Simulation summary

| Formula | Symmetry | Case | Theory | Remark | Result |
|---|---|---|---|---|---|
| InGa₃As₃Sb | No. 6 | - | r2SCAN meta-GGA | - | min. optical phonon freq. at Γ (imag. as negative) 44.59 cm⁻¹ |
| Y₂Pd₂Al | No. 127 | - | DFT (PBEsol) | - | cell volume per atom 20.5 Å³/atom |
| C2/c ZnSiO₃(100)/Ibam SiS₂(100) | - | - | r2SCAN+rVV10 | - | separation work 0.29 J m-2; d_min (film–substrate) 2.40 Å; interfacial dipole 1.34 eV |
| ordered Mg₀.₇₅Zn₀.₂₅Cu₂ | No. 160 | - | r2SCAN meta-GGA | - | dNN(Cu–Cu) 2.43 Å; NN Mg–Cu separation 2.80 Å; NN Cu–Zn separation 2.83 Å |
| Li₂TiV₂O₆ | No. 2 | - | r2SCAN meta-GGA | - | Néel temperature TN 113 K; mean-field ordering temperature 329 K; θCW -98 K; width of the magnon spectrum 122 meV; speed of the fastest magnons 28 km s⁻¹ |
| Nb₂Sn₃(110) surface | No. 64 | 11.2 Å thin film | HSE06 hybrid DFT | - | D(E) averaged from about 0.2 eV below to about 0.2 eV above EF 0.390 states/eV per atom |
| WOCl₄ | No. 79 | - | HSE06 hybrid DFT | - | computed direct gap Eg,dir 2.638 eV |
| CuCoIrS₄ | No. 74 | - | r2SCAN meta-GGA | metallic, and in good metals electrons carry most of the heat | ratio of bulk modulus to shear modulus 2.85; P-wave velocity VP 5.28 km s⁻¹; transverse speed of sound 2.58 km s⁻¹; average acoustic velocity 2.90 km s⁻¹; T_Debye 342 K; minimum lattice thermal conductivity 0.91 W m-1 K-1 |
| BaFe₂Nb₂O₉ | No. 42 | - | r2SCAN+U | - | n(Ba 5p) per atom summed over filled states 5.9; Ba 5p-band center vs. VBM (occupied states) -9.86 eV; n(Fe 3d) per atom summed over filled states 5.7; Fe 3d-band center vs. VBM (occupied states) -6.19 eV; n(Nb 4d) per atom summed over filled states 2.5; Nb 4d-band center vs. VBM (occupied states) -3.81 eV |
| VRuCoSi₃ | No. 160 | pressure: 6 GPa | DFT-LDA | - | D(E) averaged from about 0.2 eV below to about 0.2 eV above EF 0.711 states/eV per atom |
| CeIr2 | Fd-3m | - | r2SCAN meta-GGA | - | mass per unit volume 15.97 g/cm³; energy relative to competing phases -96 meV/atom; cohesion energy 6.90 eV atom⁻¹ |
| MgPtZn | No. 63 | - | r2SCAN meta-GGA | - | Pt-5d N(EF) per eV per Pt atom 0.17; Zn-3d N(EF) per eV per Zn atom 0.010 |